First-principles data

When InGa$_2$As$_3$ [No. 156] is calculated with GGA-PBEsol, the volume of the unit cell is 147.2 Å³ and the number of formula units Z is 1.
We ran r²SCAN on MnCd3Se4 [P-42m] (remark: doubtful: two programs disagree under PBEsol) and found that its volume of the conventional unit cell (8 atoms) is 223.2 Å³ and its volume per atom is 27.90 Å³.
We ran HSE on Cr$_2$Pt$_4$NiPd [No. 139] and found that its cell volume (Z = 2) is 231.2 Å³.
When Y$_6$Ge$_2$Te$_3$Se [No. 5] is calculated with r²SCAN, the cell volume is 656.1 Å³ and the number of formula units Z is 2.
We ran HSE on LiScCu$_4$ [No. 216] and found that its conventional cell volume (Z = 4) is 345.4 Å³.
We ran PET-OMAD-S (machine-learned potential) on Ca$_2$Pt$_2$Cd [No. 71] and found that its unit cell volume is 217.3 Å³, its number of atoms in the cell is 10 and its volume per atom is 21.73 Å³.
We ran GGA-PBEsol on SrCaMg$_4$Bi$_4$ [No. 10] and found that its conventional cell volume (10 atoms) is 304.4 Å³.
We ran DFT-LDA on SrFe$_{12}$O$_{19}$ (strontium hexaferrite) [No. 194] and found that its cell volume V is 565.8 Å³, its number of formula units Z is 2 and its volume per atom is 8.840 Å³.
We ran r²SCAN on Ti$_6$VRh$_5$ [No. 65] and found that its conventional cell volume is 350.9 Å³ and its number of atoms in the cell is 24.
When TaRu$_2$ [No. 181] is calculated with LAK, the unit-cell volume is 143.2 Å³ and the number of formula units Z is 3.
We ran HISS on Fe3CoNi12 [P4/mmm] and found that its unit cell volume is 178.8 Å³ and its number of atoms in the cell is 16.
We ran r²SCAN on CoIrP [No. 129] and found that its unit cell volume is 76.92 Å³ and its number of formula units Z is 2.
We ran r²SCAN on SrCa2Mg6N6 [P-31m] and found that its volume of the conventional unit cell is 202.8 Å³ and its number of formula units Z is 1.
We ran HSE on Na$_2$PtO$_2$ [No. 71] and found that its conventional cell volume (10 atoms) is 136.2 Å³.
When γ-S [P2/c] is calculated with r²SCAN+rVV10, the cell volume (32 atoms) is 815.4 Å³ and the volume per atom is 25.48 Å³.
We ran CHGNet 0.3.0 (machine-learned potential) on AgCrSeTe [No. 160] and found that its unit-cell volume (hexagonal axes, Z = 3) is 332.2 Å³.
We ran r²SCAN on HfRhPt$_2$ [No. 123] and found that its unit cell volume (Z = 1) is 62.60 Å³ and its volume per atom is 15.65 Å³.
When B1 lutetium monosulfide is calculated with r²SCAN, the unit-cell volume (Z = 4) is 154.0 Å³.
We ran GGA-PBE on CdPtSe2 [P-3m1] and found that its unit cell volume is 103.4 Å³, its number of formula units Z is 1 and its volume per atom is 25.85 Å³.
We ran r²SCAN+rVV10 on PtO(SeO$_4$) [No. 19] and found that its unit-cell volume is 377.4 Å³ and its number of formula units Z is 4.
We ran GGA-PBEsol on MgCd$_3$B$_8$ [No. 191] and found that its volume of the unit cell is 125.7 Å³ and its number of formula units Z is 1.
We ran r²SCAN on Cu$_2$HgGeS$_4$ [No. 5] and found that its volume of the conventional unit cell is 319.7 Å³ and its number of formula units Z is 2.
When LuAlB$_2$O$_6$ [No. 148] is calculated with r²SCAN, the volume of the unit cell (hexagonal axes) is 284.3 Å³, the number of atoms in the cell is 30 and the volume per atom is 9.478 Å³.
We ran GGA-PBEsol on YScTaNbO8 [P2] and found that its unit cell volume (12 atoms) is 143.7 Å³.
We ran PBE+D3(BJ) on AsSbSTe$_2$ [No. 160] and found that its cell volume V (hexagonal axes) is 397.1 Å³ and its number of formula units Z is 3.
When PbCaTi$_2$O$_6$ [No. 123] is calculated with r²SCAN, the cell volume is 118.6 Å³ and the number of atoms in the cell is 10.
We ran GGA-PBEsol on Cd$_5$STe$_2$Se$_2$ [No. 1] and found that its volume of the conventional unit cell is 296.2 Å³, its number of atoms in the cell is 10 and its volume per atom is 29.62 Å³.
We ran r²SCAN on Li$_2$VWO$_6$ [No. 1] and found that its volume of the conventional unit cell (10 atoms) is 98.90 Å³.
When Lu2WMo [P4mm] is calculated with r²SCAN, the volume of the unit cell is 86.23 Å³ and the number of formula units Z is 1.
When Ca$_{15}$OsO$_{16}$ [No. 229] is calculated with r²SCAN, the unit cell volume (64 atoms) is 857.0 Å³.
When BiInSn6Te8 [Pm] is calculated with r²SCAN, the unit cell volume is 1052 Å³, the number of atoms in the cell is 32 and the volume per atom is 32.88 Å³.
We ran GGA-PBE on NbV2B6 [R-3m] and found that its cell volume (hexagonal axes) is 226.6 Å³ and its number of atoms in the cell is 27.